Calculated properties

ZnBeO2 (Pna21) / DFT-r2SCAN / unit-cell volume 144.3 Å³ / number of atoms in the cell 16
Hg9O (R-3m, #166) / DFT-r2SCAN / unit-cell volume (hexagonal axes) 726.3 Å³ / number of atoms in the cell 30 / volume per atom 24.21 Å³
InSe (I4/mmm, #139) / DFT-r2SCAN / unit-cell volume (Z = 4) 200.5 Å³
MgYCu2 (Fm-3m) / PET-MAD-S 1.6 (machine-learned potential) / unit-cell volume 292.7 Å³ / number of atoms in the cell 16
TlScS2 (P6_3/mmc, #194) / SevenNet-0 (machine-learned potential) / unit-cell volume (8 atoms) 187.6 Å³
LiPb2O6I (Fm-3m) / DFT-PBEsol / unit-cell volume 496.9 Å³ / number of atoms in the cell 40 / volume per atom 12.42 Å³
Hg4SSeTe2 (Fmm2, #42) / PET-OMat-S+D3(BJ) (machine-learned potential) / unit-cell volume 1003 Å³ / number of atoms in the cell 32
TiLaSrN3 (P4/nmm, #129) / DFT-r2SCAN / unit-cell volume (12 atoms) 191.3 Å³
Hf2CuAl3 (Cm) / MACE-MPA-0 (machine-learned potential) / unit-cell volume (Z = 2) 203.0 Å³ / volume per atom 16.92 Å³
MoRu2Ni (P-6m2) / DFT-PBEsol / unit-cell volume 52.96 Å³ / number of atoms in the cell 4
CdBeSe2 (I-42d) / DFT-HSE06 / unit-cell volume 354.6 Å³ / number of atoms in the cell 16
Nb2AlLaO8 (P-3m1, #164) / DFT-r2SCAN / unit-cell volume (Z = 1) 179.5 Å³
In10Si2O19 (Cmc2_1, #36) / HSEsol / unit-cell volume 1777 Å³ / number of atoms in the cell 124
K3SrFeO3 (Cmcm) / DFT-r2SCAN / unit-cell volume 659.2 Å³ / number of formula units Z 4 / volume per atom 20.60 Å³
AlKSCl2 (Ima2, #46) / DFT-r2SCAN / unit-cell volume (Z = 4) 566.6 Å³
InN / DFT-r2SCAN / unit-cell volume (Z = 2) 62.56 Å³ / volume per atom 15.64 Å³
ZnHgTe2 (P6_3mc, #186) / MACE-MPA-0+D3(BJ) (machine-learned potential) / unit-cell volume 254.3 Å³ / number of formula units Z 2
BiAgSiSe4 (I-4, #82) / DFT-PBEsol / unit-cell volume (14 atoms) 370.2 Å³
WO3 (P6/mmm, #191) / r2SCAN+SOC / unit-cell volume (4 atoms) 42.39 Å³
Al4OsNi3 (Im-3m, #229) / PET-OMAD-S (machine-learned potential) / unit-cell volume (Z = 2) 195.9 Å³
MnH2 (I4/mmm) / DFT-r2SCAN (remark: not the ground state) / unit-cell volume 42.32 Å³ / number of formula units Z 2 / volume per atom 7.054 Å³
Al5Ta3 (P4/mmm, #123) / DFT-r2SCAN / unit-cell volume (Z = 1) 129.2 Å³ / volume per atom 16.15 Å³
alpha-Sn2Hg3K2S8 / B3LYP / unit-cell volume 1887 Å³ / number of atoms in the cell 60
Hf2SrBaO6 (P4/mmm, #123) / DFT-PBEsol / unit-cell volume 139.9 Å³ / number of formula units Z 1 / volume per atom 13.99 Å³